DFT results

Calculations on 33R-SiC (R3m) with MEAM (force field) yield a volume of the conventional unit cell (hexagonal axes) of 683.3 Å³ and a number of atoms in the cell of 66.

Calculations on the platinum boride Pt$_2$B (P6$_3$/mmc) with r2SCAN yield a volume of the conventional unit cell of 76.74 Å³, a number of atoms in the cell of 6 and a volume per atom of 12.79 Å³.

Calculations on B2 CoAl (Pm-3m) with MEAM (force field) yield a volume of the conventional unit cell (2 atoms) of 23.37 Å³.

With r2SCAN, we obtain for the Zr-Cu-Zn-Sn compound ZrCuZnSn (Pmmm) a volume of the conventional unit cell (4 atoms) of 70.16 Å³.

Calculations on GaAlBaPo$_4$ (I222) with PBEsol yield a volume of the conventional unit cell (Z = 2) of 506.1 Å³ and a volume per atom of 36.15 Å³.

With r2SCAN, we obtain for the neodymium cobalt antimonide NdCoSb$_3$ (Pbcm) a volume of the conventional unit cell of 951.6 Å³ and a number of atoms in the cell of 40.

Calculations on the potassium tin zinc telluride K$_2$SnZn$_2$Te$_4$ (C2/m) with PET-MAD-S 1.6 (machine-learned potential) yield a volume of the conventional unit cell of 589.5 Å³ and a number of atoms in the cell of 18.

Calculations on the indium zirconium selenide In$_2$ZrSe$_3$ (P2$_1$/m) with r²SCAN+rVV10 yield a volume of the conventional unit cell of 325.3 Å³ and a number of atoms in the cell of 12.

With r²SCAN+U, we obtain for the manganese titanium vanadium oxide Mn$_2$TiVO$_6$ (P1) a volume of the conventional unit cell of 107.6 Å³ and a number of atoms in the cell of 10.

With r2SCAN, we obtain for cadmium hexafluorozirconate (CdZrF$_6$) (P$\bar{3}$1c) a volume of the conventional unit cell of 253.0 Å³ and a number of formula units Z of 2.

Calculations on V6AlSn (R-3) with r2SCAN yield a volume of the conventional unit cell (hexagonal axes) of 344.6 Å³ and a number of atoms in the cell of 24.

With rev-vdW-DF2, we obtain for LiPd2Mg (Fm-3m) a volume of the conventional unit cell (Z = 4) of 236.2 Å³.

With GFN1-xTB (tight binding), we obtain for W$_4$S$_5$Se$_3$ (P3m1) (remark: doubtful: it relaxed to a cell whose proportions differ from the given one's by over 8%) a volume of the conventional unit cell (12 atoms) of 211.5 Å³.

Calculations on GeAs$_2$S$_2$Te$_2$ (R3m) with r²SCAN+rVV10 yield a volume of the conventional unit cell (hexagonal axes, Z = 3) of 506.8 Å³.

With r2SCAN, we obtain for the yttrium platinum silicide Y$_3$Pt$_4$Si$_4$ (Immm) a volume of the conventional unit cell (Z = 2) of 388.5 Å³.

Calculations on CsCl-type caesium auride (Pm$\bar{3}$m) with PET-OMAD-S+D3(BJ) (machine-learned potential) yield a volume of the conventional unit cell (Z = 1) of 64.98 Å³.

Calculations on the Ti-Ir-Ni compound Ti$_4$IrNi$_3$ (R$\bar{3}$m) with HSE06 yield a volume of the conventional unit cell (hexagonal axes) of 330.3 Å³ and a number of atoms in the cell of 24.

Calculations on VSb$_3$Rh$_{12}$ (Im$\bar{3}$m) with PET-OMAD-S (machine-learned potential) yield a volume of the conventional unit cell (Z = 2) of 463.6 Å³.

Calculations on PoSe$_2$ (C2/m) with r²SCAN+D3(BJ) yield a volume of the conventional unit cell of 176.0 Å³, a number of formula units Z of 2 and a volume per atom of 29.34 Å³.

Calculations on SnHf$_2$GeO$_8$ (P2) with PBEsol yield a volume of the conventional unit cell of 155.4 Å³ and a number of formula units Z of 1.

With GFN1-xTB (tight binding), we obtain for the Nb-W compound Nb$_{11}$W (Cmmm) a volume of the conventional unit cell of 448.0 Å³ and a number of formula units Z of 2.

Calculations on the yttrium oxide Y$_3$O (R$\bar{3}$c) with r2SCAN yield a volume of the conventional unit cell (hexagonal axes) of 559.9 Å³, a number of atoms in the cell of 24 and a volume per atom of 23.33 Å³.

Calculations on Ti2B (C2/m) with SevenNet-l3i5 (machine-learned potential) yield a volume of the conventional unit cell (Z = 4) of 156.4 Å³ and a volume per atom of 13.03 Å³.

Calculations on C8H7BrO2 (P-1) with rVV10 yield a volume of the conventional unit cell (Z = 2) of 373.5 Å³.